Calculated properties

Formula & Symmetry & Case & Method & Remark & Result \\
\hline
Co2Fe2Ge & R-3m, no. 166 & - & r2SCAN & - & volumetric mass density 8.63 g/cc; energy relative to the most stable decomposition products 54 meV atom⁻¹; cohesion energy 4.66 eV atom⁻¹; total density of states (TDOS) at E_F 0.44 per eV per atom \\
BaNNa3Sr & P2_1/m, no. 11 & - & r2SCAN & - & formation enthalpy -0.31 eV atom⁻¹ \\
In3Sc & Pm-3m, no. 221 & using the LaIn3 cell parameters & AM05 & doubtful & density of states within about 0.2 eV of the Fermi energy 0.527 states/eV per atom \\
Cs5Fe4S9 & Immm, no. 71 & - & r2SCAN & - & formation enthalpy -1.02 eV atom⁻¹ \\